| Crystal | Symmetry | Method | Bulk modulus [GPa] |
|---|---|---|---|
| Zr2MoAl3 | #123 | r²SCAN | 122 |
| MnAu2F8 | #14 | r2SCAN+U | 22 |
| Ni2IrPd | #123 | r²SCAN | 230 |
| Y2HfN3 | P-3m1 | r²SCAN | 205 |
| Ba2MnAs2 | Ibam | r2SCAN+rVV10 | 43 |
| ordered In0.5Al0.5Sb | #122 | r2SCAN+rVV10 | 52 |
| LiPd7 | Fm-3m | r²SCAN | 161 |
| Ba3Pd4Sn4 | Immm | r²SCAN | 59 |
| Rh3IrAl4 | #123 | r²SCAN | 223 |
| C2H8N4O4Se | #2 | r2SCAN+rVV10 | 21 |
| Cd3Hg2STe4 | #44 | PBEsol | 45 |
| CuAsTe2 | #62 | r2SCAN+rVV10 | 39 |
| KNaN2Cl | #12 | PBEsol | 23 |
| Sr5Fe5O14 | Pmmm | r²SCAN | 150 |
| Co3PtMn4 | #229 | PBEsol | 212 |
| Pr2Co15Al2 | #166 | r²SCAN | 145 |
| SrPbZn2Cl8 | #82 | PET-OMat-S (machine-learned potential) | 33 |
| BaSrIr2N2 | #115 | r²SCAN | 116 |
| Zr2PdCu | #38 | r²SCAN | 136 |
| Sc3ZnN | #221 | PET-MAD-S 1.6 (machine-learned potential) | 120 |
| ordered Si0.5Ge0.125Sn0.375 | #25 | GFN1-xTB (tight binding) | 72 |
| Sr3In8Sn3 | #8 | r2SCAN+rVV10 | 41 |
| Nb4As3Se | #187 | r²SCAN | 166 |
| Ca3Au2In3 | P-62m | r²SCAN | 50 |
| La3Pt2AgIn3 | #189 | r²SCAN | 83 |
| ordered Ta0.375Nb0.625 | #123 | r²SCAN | 184 |
| MgMn2F6 | #148 | r2SCAN+U | 19 |
| Y2Te5 | Cmcm | r2SCAN+rVV10 | 50 |
| Lu2Zr4O11 | #8 | r²SCAN | 210 |
| W15RhC16 | #42 | r²SCAN | 396 |
| MgMnVS4 | #44 | r²SCAN | 79 |
| Li7V2O6F3 | #12 | r2SCAN+U | 101 |